Computed values

Crystal & Symmetry & Method & Remark & Result \\
\hline
Ba4SrTe5 & R-3m & r2SCAN+rVV10 & - & vib. entropy (50 K) 96 J/(mol K); vib. entropy (100 K) 229 J/(mol K); vib. entropy (200 K) 390 J/(mol K); vib. entropy (298 K) 487 J/(mol K); vib. entropy (600 K) 660 J/(mol K); vib. entropy (1000 K) 788 J/(mol K) \\
Ag-doped Cu$_3$Sn (Ag on 15/30 Cu sites) & - & r²SCAN & it fails the test of stability & excess volume relative to the pure elements -6.44 %; formation enthalpy 0.0316 eV/atom; reaction energy for formation from competing phases 0.058 eV/atom \\